First-principles data

Cs3NaBe2H8 (P-3m1) by r2SCAN shifted to the HSE06 gap → n∞ 1.70, high-frequency dielectric constant 2.90, 589 nm refractive index 1.74, Δn (long-wavelength limit) 0.022, birefringence value (Δn) at λ = 589 nm 0.025, Vd 30
Cs3La2BiSe6 (C2/m) by r2SCAN shifted to the HSE06 gap with spin–orbit coupling → n∞ 2.47, high-frequency dielectric constant 6.08, 589 nm refractive index 2.76, Δn (long-wavelength limit) 0.146, birefringence value (Δn) at λ = 589 nm 0.239, photon energy hν at the 1 per micron onset of direct absorption 2.74 eV
ZnAl2Se3S (P1, No. 1) by r2SCAN shifted to the HSE06 gap → n∞ 2.33, high-frequency dielectric constant 5.43, 589 nm refractive index 2.44, Δn (long-wavelength limit) 0.012, birefringence value (Δn) at λ = 589 nm 0.017, Vd 17
SnTeSe4 (C2/m) by r2SCAN+rVV10 shifted to the HSE06 gap → n∞ 3.90, high-frequency dielectric constant 15.2, 589 nm refractive index 4.04, Δn (long-wavelength limit) 0.437, birefringence value (Δn) at λ = 589 nm 0.193, photon energy hν at the 1 per micron onset of direct absorption 1.34 eV
C11H18N2Sn (P-1, No. 2) by r2SCAN+rVV10 shifted to the HSE06 gap → n∞ 1.78, high-frequency dielectric constant 3.15, 589 nm refractive index 1.83, Δn (long-wavelength limit) 0.262, birefringence value (Δn) at λ = 589 nm 0.311, Vd 20
C9H5NO3 (Pbcn, No. 60) by r2SCAN+rVV10 shifted to the HSE06 gap → n∞ 1.86, high-frequency dielectric constant 3.46, 589 nm refractive index 1.96, Δn (long-wavelength limit) 0.450, birefringence value (Δn) at λ = 589 nm 0.577, photon energy hν at the 1 per micron onset of direct absorption 2.70 eV
CH8N10 (P-1, No. 2) by r2SCAN+rVV10 shifted to the HSE06 gap → n∞ 1.63, high-frequency dielectric constant 2.65, 589 nm refractive index 1.65, Δn (long-wavelength limit) 0.167, birefringence value (Δn) at λ = 589 nm 0.175, Vd 52
KCo5Se8 (C2/m, No. 12) by r2SCAN shifted to the HSE06 gap → n∞ 4.58, high-frequency dielectric constant 21.0, 589 nm refractive index 3.10, Δn (long-wavelength limit) 0.725, birefringence value (Δn) at λ = 589 nm 0.846, photon energy hν at the 1 per micron onset of direct absorption 0.96 eV
MnFe3(PO4)4 (Pc) by r2SCAN+U shifted to the HSE06 gap → n∞ 1.84, high-frequency dielectric constant 3.39, 589 nm refractive index 1.89, Δn (long-wavelength limit) 0.057, birefringence value (Δn) at λ = 589 nm 0.065, Vd 20
cubic perovskite RbPaO3 by r2SCAN shifted to the HSE06 gap → n∞ 1.94, high-frequency dielectric constant 3.77, 589 nm refractive index 1.98, Vd 37, photon energy hν at the 1 per micron onset of direct absorption 5.68 eV, calculated absorption edge offset above Eg 0.70 eV
UTa2OS6Cl6 (P-1, No. 2) by r2SCAN+rVV10 shifted to the HSE06 gap → n∞ 2.05, high-frequency dielectric constant 4.20, 589 nm refractive index 2.11, Δn (long-wavelength limit) 0.062, birefringence value (Δn) at λ = 589 nm 0.072, Vd 23
Ba3CaPa2O9 (P-3m1, No. 164) by r2SCAN shifted to the HSE06 gap with spin–orbit coupling → n∞ 1.92, high-frequency dielectric constant 3.69, 589 nm refractive index 1.95, Δn (long-wavelength limit) 0.012, birefringence value (Δn) at λ = 589 nm 0.014, Vd 43